Ag2FeGeS4 (space group No. 121)
functional: DFT-r2SCAN
net magnetic moment: 0.00 μB/atom

FePt3 (space group Pmmm)
functional: DFT-r2SCAN
net magnetic moment: 1.07 μB/atom
experiment: FePt3 (disordered, Fm-3m): saturation moment per atom 1 μB (disordered by plastic deformation, 24.9 at.% Fe)

CoGa4 (space group No. 166)
functional: DFT-r2SCAN
net magnetic moment: 0.00 μB/atom

Bi (space group No. 12)
functional: r²SCAN+rVV10
net magnetic moment: 0.00 μB/atom